Computed values

r²SCAN run on KV2TeO8 (space group C2/m) finished: states at the Fermi level = 0.20 per eV per atom
GGA-PBEsol run on PtIr3Ge2Si2 (space group Amm2) finished: lowest optical phonon at the zone centre (negative if imaginary) = 52.37 cm⁻¹
HSE run on Al2Se3S2 (space group Cm), -1% uniaxial strain along [010] finished: lattice constant a = 10.47 Å, lattice constant b = 6.162 Å, lattice constant c = 7.375 Å, density = 3.471 g/cm³, mean distance to the nearest neighbour = 2.325 Å, shortest distance from Se to its first shell of neighbours = 2.440 Å
r2SCAN+rVV10 run on La2BiAs (space group P6_3/mmc) finished: wavelength (dip in reflectance) = 410 nm, reflectance (dip in reflectance) = 35 %